DFT-r2SCAN run on BeSrLi5N3 (C2/m, no. 12) finished: conventional cell volume (40 atoms) = 430.0 Å³
DFT-PBEsol run on PtBaTl2O4 (I-4m2, no. 119) finished: unit cell volume = 275.6 Å³, number of atoms in the cell = 16